Simulation summary

Within DFT (PBE), LiNbO₆Sr₃ (R3̄c) is found to have a unit cell volume (hexagonal axes, Z = 6) of 950.0 Å³ and a volume per atom of 14.39 Å³. Within r2SCAN+rVV10, KLa₂Te₃ (Immm) is found to have a unit cell volume of 427.8 Å³, a number of atoms in the cell of 12 and a volume per atom of 35.65 Å³.